DFT results

| crystal | symmetry | case | theory | remark | result |
|---|---|---|---|---|---|
| ThAgPO | #129 | conduction-band electrons | r2SCAN+SOC | The undoped crystal's own electrons and holes change the coefficient by 10 μV/K or more up to 10¹⁸ per cm³ at 300 K, up to 10¹⁹ at 600 K and up to 10¹⁹ at 900 K, and the second set's often at heavier doping and lower temperature too. Those values hang on the gap, and on giving electrons and holes the same relaxation time. r2SCAN usually makes a gap too narrow. HSE06 gives these bands a gap of 0.30 eV | Seebeck coefficient at 900 K (doping 1e+18 per cm³) -15 μV/K; Seebeck coefficient at 900 K (doping 1e+19 per cm³) -81 μV/K; Seebeck coefficient at 900 K (doping 1e+20 per cm³) -114 μV/K |
| K2ZrGe2O7 | C2/c | holes | r2SCAN+SOC | - | Seebeck coefficient at 900 K (doping 1e+18 per cm³) 843 μV/K; Seebeck coefficient at 900 K (doping 1e+19 per cm³) 645 μV/K; Seebeck coefficient at 900 K (doping 1e+20 per cm³) 446 μV/K; Seebeck coefficient at 900 K (doping 1e+21 per cm³) 250 μV/K |
| CaTi4O9 | #85 | conduction-band electrons | HSE06+SOC | - | Seebeck coefficient at 900 K (doping 1e+18 per cm³) -714 μV/K; Seebeck coefficient at 900 K (doping 1e+19 per cm³) -516 μV/K; Seebeck coefficient at 900 K (doping 1e+20 per cm³) -317 μV/K; Seebeck coefficient at 900 K (doping 1e+21 per cm³) -123 μV/K |
| zircon-type holmium orthovanadate | - | p-type carriers | hybrid DFT (HSE06) | - | Seebeck coefficient at 900 K (doping 1e+18 per cm³) 873 μV/K; Seebeck coefficient at 900 K (doping 1e+19 per cm³) 674 μV/K; Seebeck coefficient at 900 K (doping 1e+20 per cm³) 476 μV/K; Seebeck coefficient at 900 K (doping 1e+21 per cm³) 282 μV/K |
| Cu2MoSe4 | #121 | p-type carriers | r2SCAN+SOC | The undoped crystal's own electrons and holes change the coefficient by 10 μV/K or more up to 10¹⁸ per cm³ at 900 K, and the second set's often at heavier doping and lower temperature too. Those values hang on the gap, and on giving electrons and holes the same relaxation time. r2SCAN usually makes a gap too narrow. HSE06 gives these bands a gap of 1.51 eV | Seebeck coefficient at 900 K (doping 1e+18 per cm³) 482 μV/K; Seebeck coefficient at 900 K (doping 1e+19 per cm³) 535 μV/K; Seebeck coefficient at 900 K (doping 1e+20 per cm³) 346 μV/K; Seebeck coefficient at 900 K (doping 1e+21 per cm³) 164 μV/K |
| AlSiS | R-3m | holes | r2SCAN+SOC | The undoped crystal's own electrons and holes change the coefficient by 10 μV/K or more up to 10¹⁸ per cm³ at 900 K, and the second set's often at heavier doping and lower temperature too. Those values hang on the gap, and on giving electrons and holes the same relaxation time. r2SCAN usually makes a gap too narrow. HSE06 gives these bands a gap of 1.47 eV | Seebeck coefficient at 900 K (doping 1e+18 per cm³) 590 μV/K; Seebeck coefficient at 900 K (doping 1e+19 per cm³) 422 μV/K; Seebeck coefficient at 900 K (doping 1e+20 per cm³) 224 μV/K; Seebeck coefficient at 900 K (doping 1e+21 per cm³) 54 μV/K |
| BeCdGe2P4 | #82 | p-type carriers | r2SCAN+SOC | - | Seebeck coefficient at 900 K (doping 1e+18 per cm³) 671 μV/K; Seebeck coefficient at 900 K (doping 1e+19 per cm³) 477 μV/K; Seebeck coefficient at 900 K (doping 1e+20 per cm³) 287 μV/K; Seebeck coefficient at 900 K (doping 1e+21 per cm³) 135 μV/K |
| CsClO4 | Pnma | holes | HSE06+SOC | The holes are so heavy that they may hop rather than move in bands, which the calculation assumes | Seebeck coefficient at 900 K (doping 1e+18 per cm³) 930 μV/K; Seebeck coefficient at 900 K (doping 1e+19 per cm³) 731 μV/K; Seebeck coefficient at 900 K (doping 1e+20 per cm³) 533 μV/K; Seebeck coefficient at 900 K (doping 1e+21 per cm³) 334 μV/K |
| Zr2TiPd4As4 | #6 | p-type carriers | HSE06+SOC | - | Seebeck coefficient at 900 K (doping 1e+18 per cm³) -2 μV/K; Seebeck coefficient at 900 K (doping 1e+19 per cm³) -2 μV/K; Seebeck coefficient at 900 K (doping 1e+20 per cm³) 1 μV/K; Seebeck coefficient at 900 K (doping 1e+21 per cm³) 28 μV/K |
| Ba2BiInS5 | Cmc21 | holes | HSE06+SOC | - | Seebeck coefficient at 900 K (doping 1e+18 per cm³) 688 μV/K; Seebeck coefficient at 900 K (doping 1e+19 per cm³) 490 μV/K; Seebeck coefficient at 900 K (doping 1e+20 per cm³) 293 μV/K; Seebeck coefficient at 900 K (doping 1e+21 per cm³) 104 μV/K |
| Ge2SiO6 | #15 | p-type carriers | HSE06+SOC | The holes are so heavy that they may hop rather than move in bands, which the calculation assumes | Seebeck coefficient at 900 K (doping 1e+18 per cm³) 825 μV/K; Seebeck coefficient at 900 K (doping 1e+19 per cm³) 627 μV/K; Seebeck coefficient at 900 K (doping 1e+20 per cm³) 428 μV/K; Seebeck coefficient at 900 K (doping 1e+21 per cm³) 226 μV/K |
| BaMg2Ti2O7 | Imm2 | holes | r2SCAN+SOC | - | Seebeck coefficient at 900 K (doping 1e+18 per cm³) 763 μV/K; Seebeck coefficient at 900 K (doping 1e+19 per cm³) 565 μV/K; Seebeck coefficient at 900 K (doping 1e+20 per cm³) 367 μV/K; Seebeck coefficient at 900 K (doping 1e+21 per cm³) 171 μV/K |
| Ba3ZrSn2O9 | P-3m1 | electrons | HSE06+SOC | - | Seebeck coefficient at 900 K (doping 1e+18 per cm³) -502 μV/K; Seebeck coefficient at 900 K (doping 1e+19 per cm³) -306 μV/K; Seebeck coefficient at 900 K (doping 1e+20 per cm³) -132 μV/K |
| InSbSe4 | P2/m | holes | HSE06+SOC | - | Seebeck coefficient at 900 K (doping 1e+18 per cm³) -34 μV/K; Seebeck coefficient at 900 K (doping 1e+19 per cm³) -19 μV/K; Seebeck coefficient at 900 K (doping 1e+20 per cm³) 112 μV/K; Seebeck coefficient at 900 K (doping 1e+21 per cm³) 143 μV/K |
| CaMg2Ga2N4 | Cm | electrons | HSE06+SOC | - | Seebeck coefficient at 900 K (doping 1e+18 per cm³) -451 μV/K; Seebeck coefficient at 900 K (doping 1e+19 per cm³) -257 μV/K; Seebeck coefficient at 900 K (doping 1e+20 per cm³) -98 μV/K |
| Sr4GaTaO8 | #65 | p-type carriers | r2SCAN+SOC | - | Seebeck coefficient at 900 K (doping 1e+18 per cm³) 786 μV/K; Seebeck coefficient at 900 K (doping 1e+19 per cm³) 588 μV/K; Seebeck coefficient at 900 K (doping 1e+20 per cm³) 390 μV/K; Seebeck coefficient at 900 K (doping 1e+21 per cm³) 198 μV/K |